Calculated properties

| crystal | symmetry | case | theory | δ(Gd) relative to the SmPd3 source [mm/s] | nuclear quadrupole coupling constant of gadolinium [mm/s] | Gd-site V_zz [×10²¹ V/m²] | η of the EFG at Gd |
|---|---|---|---|---|---|---|---|
| RaGdF5 | C2/c | 155Gd Mössbauer spectroscopy | DFT-r2SCAN | 0.61 | 4.11 | 9.33 | 0.98 |